{"compound": "Ir3Co2Al5", "space_group": "C2/m", "method": "PET-OMat-S (machine-learned potential)", "cell volume V (Z = 2) [Å³]": 259.5, "volume per atom [Å³]": 12.98}
{"compound": "Mo2OsB2", "space_group": "P4/mbm", "method": "r2SCAN meta-GGA", "cell volume V (Z = 2) [Å³]": 111.0, "volume per atom [Å³]": 11.10}
{"compound": "YZn12", "space_group": "I4/mmm", "method": "DFT (PBE)", "cell volume V [Å³]": 409.0, "number of atoms in the cell": 26}
{"compound": "ditantalum silicide", "space_group": "I4/mcm", "method": "r2SCAN meta-GGA", "cell volume V (12 atoms) [Å³]": 192.1}
{"compound": "NaCuHgSiS4", "space_group": "I-4", "method": "r2SCAN meta-GGA", "cell volume V [Å³]": 343.9, "number of atoms in the cell": 16}
{"compound": "4H-tin disulfide", "method": "HSE06+D3", "cell volume V (6 atoms) [Å³]": 140.9}
{"compound": "Ba2OS", "space_group": "R-3m", "method": "DFT (PBEsol)", "cell volume V (hexagonal axes, 12 atoms) [Å³]": 307.4, "volume per atom [Å³]": 25.62}
{"compound": "TaVSi", "space_group": "P4/nmm", "method": "LAK", "cell volume V (6 atoms) [Å³]": 89.52}
{"compound": "MgIn2GeN4", "space_group": "Pm", "method": "r2SCAN meta-GGA", "cell volume V (8 atoms) [Å³]": 110.3}
{"compound": "Bi2In2Co2O9", "space_group": "Pbam", "method": "PBE+U", "cell volume V (Z = 2) [Å³]": 422.4}
{"compound": "Ca2Au", "space_group": "Cmce", "method": "r2SCAN meta-GGA", "cell volume V [Å³]": 408.4, "number of formula units Z": 4, "volume per atom [Å³]": 34.03}
{"compound": "Pd4SbP", "space_group": "Cmc21", "method": "r2SCAN meta-GGA", "cell volume V [Å³]": 391.0, "number of atoms in the cell": 24}